Calculated properties

Compound & Space group & Method & Computed smallest same-k valence-to-conduction gap with SOC [eV] \\
\hline
BaSc2Te4 & Cmcm, No. 63 & r²SCAN+rVV10 & 0.65 \\